DFT results

| Formula | Space group | Method | Enthalpy of formation [eV per atom] |
|---|---|---|---|
| intermetallic MoPtCu | P$\bar{6}$m2 | HSE06 | -0.07 |